Crystal, Space group, Method, Valence-band separation E_v1 − E_v2 [eV]
CsK(ClO4)2, R-3m, r²SCAN, 0.00
C15H8Br2N2, P-1, r²SCAN+rVV10, 0.30
C16H8Cl2Cu2N4O2, P-1, r²SCAN+rVV10, 0.06
ZnSbF7, Imma, r²SCAN, 0.55